Zn3Fe2O7 [Cmc21] by r2SCAN+U → occupation n_3d per Zn atom 9.9, normalized first moment of the occupied Zn 3d projected density of states about the VBM -4.64 eV, occupation n_3d per Fe atom 5.6, normalized first moment of the occupied Fe 3d projected density of states about the VBM -5.74 eV, occupation n_2p per O atom 5.1, normalized first moment of the occupied O 2p projected density of states about the VBM -3.00 eV
AgCu2SbTe4 [I-42m] by r2SCAN+rVV10 → formation energy from the elements -0.05 eV atom⁻¹
ZnInHfN3 [R3m] by r²SCAN → formation energy from the elements -0.73 eV atom⁻¹
double perovskite LiBa2OsO6 by r²SCAN → calculated E_g 0.00 eV
Hf4NiSi [I422] by r²SCAN → volume 18.2 Å³ per atom
ZnZr6N3 [P21/m] by r²SCAN (remark: metallic, and in good metals electrons carry most of the heat) → K/μ 1.79, P-wave velocity V_P 6.18 km/s, v_t 3.50 km/s, average elastic wave velocity v_m 3.89 km/s, θ_Debye 460 K, κ_min 1.2 W/(m K)
NaZn13-type BaCu13 by r²SCAN → density of states at the Fermi level 0.33 per eV per atom
CaTe2O5 [P21/c], Ni substitutional on Te, site 4e at 0.35 0.14 0.49, in the growth that favours it most by r2SCAN with HSE06 band edges → ΔE_f(q = +2) with the Fermi energy at the VBM 0.31 eV, ΔE_f(q = 0) with the Fermi energy at the VBM 2.84 eV, ΔE_f(q = -1) with the Fermi energy at the VBM 4.05 eV, ΔE_f(q = -2) with the Fermi energy at the VBM 6.42 eV, ΔE_f(q = -3) with the Fermi energy at the VBM 11.14 eV
BaIrGeO6 [P312] by PBEsol (remark: doubtful) → volume 14.5 Å³ per atom
MgIrSn [P4/nmm] by r²SCAN → interband part of Im ε(ω) at a photon energy of 3 eV 8.5, interband part of Im ε(ω) at a photon energy of 5 eV 11
EuC2O2N2 [R3c] by r²SCAN → occupation n_2p per O atom 4.5, normalized first moment of the occupied O 2p projected density of states about the VBM -6.69 eV, occupation n_2p per N atom 3.0, normalized first moment of the occupied N 2p projected density of states about the VBM -5.79 eV
Sc2CoAuGa4 [Amm2] by r²SCAN → spectral reflectance R(λ) at 450 nm 53 %, spectral reflectance R(λ) at 550 nm 52 %, spectral reflectance R(λ) at 633 nm 54 %, spectral reflectance R(λ) at 650 nm 54 %
MgGa4 [I4/mmm] by r²SCAN → gallium 4s density of states at the Fermi energy per eV per gallium atom 0.098, gallium 4p density of states at the Fermi energy per eV per gallium atom 0.23
AuIn2 (001) [P21/m], terminated by a half layer of In over In by r²SCAN → work function φ 4.11 eV
NaCo(SO4)2 [C2/m] by HSE06 → calculated smallest direct band-gap energy E_g,dir 2.28 eV
GeP3 [R-3m] by r²SCAN → ħω_p,a 3.9 eV, ω_p (E ∥ c) 5.2 eV
N3SO2F [Cc] by HSE06 → calculated smallest direct band-gap energy E_g,dir 6.14 eV, calculated SOC-corrected band gap 6.07 eV
Ni5MnO6 [P-3m1] by r2SCAN+U → bulk modulus B 203 GPa
C16H10F4I2N6O2 [P-1] by r2SCAN+rVV10 → m_h* (4° from a) 1.6 m₀, hole effective mass m_h* at 6° from the b* axis 7.2 m₀
TlGaSe2 [I4/mcm] by r²SCAN → calculated E_g 0.00 eV; vs experiment: TlGaSe2 (C2/c): band gap 1.93 eV
BaAl2SiS6 [P1], at 300 K by r²SCAN → size of cubic forces relative to harmonic forces in per cent for classical thermal motion 16, percentage contribution of four-phonon processes to the scattering of heat-carrying phonons 12, percentage of lattice thermal conductivity from wave-like tunnelling 11
BaSrZnGe [Amm2] by HSE06 → volume 33.2 Å³ per atom
Y2HfS5 [Pnma] by r²SCAN → 44 component of the elastic stiffness tensor in Voigt notation 54.1 GPa, 55 component of the elastic stiffness tensor in Voigt notation 52.7 GPa, 66 component of the elastic stiffness tensor in Voigt notation 51.1 GPa
Mg3Mn2FePt6 [Cmmm] by HSE06 (remark: not the ground state) → volume 15.3 Å³ per atom